Crystal  Symmetry  Case  Functional  Remark  Result  experiment
HgAg2GeSSe3  #8  +1% biaxial strain in the (001) plane  r2SCAN  -  lowest optical phonon at the zone centre (negative if imaginary) 18.24 cm⁻¹  -
strontium zirconate/PbZr0.75Ti0.25O3, (001) orientation, at the in-plane lattice constant of CaZrO3  -  -  a dielectric-dependent hybrid with spin–orbit coupling  -  hole barrier from the first layer into the second -1.39 eV; calculated first layer's gap 5.87 eV; calculated second layer's gap 2.98 eV  -
Y2Rh5Ge2Bi  P4/mbm  -  r2SCAN  -  unscreened plasma energy of free electrons 3.58 eV; least unscreened plasma energy over polarisations 2.27 eV; lowest plasmon 17.80 eV; sunlight absorbed by an opaque piece 46 %; daylight through a 10 nm film 28 %; width of hyperbolic range 0.00 eV  -
spinel Ga2ZnO4  #227  -  r2SCAN  -  mean phonon frequency (Zn) 193 cm-1; mean phonon frequency (Ga) 241 cm-1; mean phonon frequency (O) 482 cm-1  -
Sc5Sb3S  #162  chlorine-for-sulfur substitution (ClS), 1 in 6  r2SCAN+SOC  -  density of states within about 0.4 eV of the Fermi level 0.678 states/eV per atom  -
Ag6Si2O7  #12  -  r2SCAN  -  nearest neighbours (Si–O) 1.62 Å; nearest neighbours (Ag–O) 2.05 Å  -
VW2Mo  P4/mmm  -  r2SCAN  -  width of hyperbolic range 0.00 eV; mean interband ε2 from 800 to 2500 nm 39  -
NiGeS3  #162  -  r2SCAN+rVV10  -  spin polarisation near the Fermi level 96.87 %; largest spin moment on one atom 0.935 μB  -
lanthanum iron nickel silicide (LaFeNiSi2)  #119  -  r2SCAN  -  states at the Fermi level per eV per atom of its element (La 5d) 0.75; states at the Fermi level per eV per atom of its element (La 4f) 0.071; states at the Fermi level per eV per atom of its element (Fe 3d) 1.40; states at the Fermi level per eV per atom of its element (Ni 3d) 0.63; states at the Fermi level per eV per atom of its element (Si 3p) 0.34  -
dysprosium iridium silicide (Dy5Ir4Si10)  #127  -  r2SCAN  -  states at the Fermi level per eV per atom of its element (Dy 5d) 0.45; states at the Fermi level per eV per atom of its element (Ir 5d) 0.33; states at the Fermi level per eV per atom of its element (Si 3p) 0.23  -
scandium ruthenium antimonide (ScRuSb)  #189  -  r2SCAN  -  colour CIELAB (L*) 75; colour CIELAB (a*) -2; colour CIELAB (b*) -1; colour CIELAB (C*) 3  -
tetragonal GeO2  -  sulfur-for-oxygen substitution (SO), in the growth that favours it most  r2SCAN with HSE06 band edges  -  formation energy with Fermi level at valence band top (charge 0) 3.87 eV  -
CrSbSe4  #12  at 600 K  r2SCAN+rVV10  metallic, and in good metals electrons carry most of the heat; the lattice part leaves out scattering by electrons, so may be too high  lattice thermal conductivity (a) 1.1 W/(m K); lattice thermal conductivity (b) 8.2 W/(m K); lattice thermal conductivity (c) 7.2 W/(m K)  -
SnGeSTe  Pm  +0.5% biaxial strain in the (100) plane  PBEsol  without LO-TO splitting  top optical phonon 215 cm⁻¹  -
potassium lithium iridium fluoride (K2LiIrF6)  #225  -  r2SCAN shifted to the HSE06 gap  -  refractive index at long wavelengths 1.55; electronic permittivity 2.41; refractive index at 589 nm 1.56; Abbe number 76; onset of direct absorption at 1 per μm 4.88 eV; calculated onset above band gap 0.28 eV  -
L12 Al3Sc  -  -  LDA  -  bulk modulus 97 GPa  bulk modulus = 99 GPa (L1_2, 298 K)
NaLiBaGa2O2N2  P2/m  temperature: 300  Boltzmann equation in the hybrid HSE06  -  mean lattice thermal conductivity at 300 K by the Boltzmann equation in HSE06 5.32 W/(m K); lattice thermal conductivity in its worst direction at 300 K by the Boltzmann equation in HSE06 3.24 W/(m K); ratio of the best direction's lattice thermal conductivity to the worst's at 300 K by the Boltzmann equation in HSE06 2.85; mean width of the phonons, as a share of their frequency, at 300 K by the Boltzmann equation in HSE06 1.50 %; share of the lattice thermal conductivity that is tunnelling between modes at 300 K by the Boltzmann equation in HSE06 5.00 %  -
yttrium rhodium phosphide (Y3Rh7P2)  #65  -  r2SCAN  -  interband ε2 (0.5 eV) 50; interband ε2 (0.75 eV) 43; interband ε2 (1 eV) 37; interband ε2 (1.25 eV) 37; interband ε2 (1.5 eV) 30; interband ε2 (2 eV) 26  -
LaFeCoB2  I-4m2  -  r2SCAN  -  volume 13.4 Å³ per atom  -
calcium beryllium arsenide (CaBe2As2)  #164  -  diffusion Monte Carlo on cohesion (with LDA's fixed nodes)  -  cohesive energy by diffusion Monte Carlo 3.59 eV per atom  -
potassium niobium fluoride (K2NbF6)  #136  -  r2SCAN  -  magnetisation 0.068 T  -
CaTlO2Br  #11  -  r2SCAN  -  electrons per atom (filled shells, O 2p) 5.1; band centre from the valence band top (filled shells, O 2p) -1.59 eV  -
Y2Pt6B  P-3m1  -  r2SCAN  -  colour CIELAB (L*) 76; colour CIELAB (a*) 3; colour CIELAB (b*) -3; colour CIELAB (C*) 4  -
lithium magnesium indium selenide (LiMg2InSe4)  #31  nitrogen-for-selenium substitution (NSe), site 2a at 0 0.83 0.12, in the growth that favours it most  r2SCAN+rVV10 with HSE06 band edges  -  formation energy with Fermi level in mid gap 2.35 eV  -